DFT results

[HSE] m-zirconia, Ta on the Zr site paired with an O interstitial: net magnetic moment of the defect with charge +2 = 1 μB, net magnetic moment of the defect with charge -1 = 0 μB
[r2SCAN+rVV10] tetragonal ordered AgIn0.5Al0.5Se2 (No. 82), at 300 K: a-axis phonon thermal conductivity κph = 0.53 W/m·K, LTC along the b-axis = 0.53 W/m·K, c-axis lattice thermal conductivity = 0.44 W/m·K
[PET-MAD-S 1.6 (machine-learned potential)] rhombohedral Rb3Ag3Sb2 (No. 166): single-crystal elastic constant C44 = 9.23 GPa, max. Γ phonon freq. (computed cell) = 194.9 cm⁻¹, VRH Poisson's ratio = 0.332, vL (polycrystal) = 2.349 km s⁻¹, shear sound speed (polycrystalline) = 1.177 km s⁻¹, Debye temperature (elastic) = 121.3 K
[HSE06 + SOC] orthorhombic ordered Cd0.5Zn0.5O (No. 33): intrinsic carrier density at 900 K = 3.2e+15 cm^-3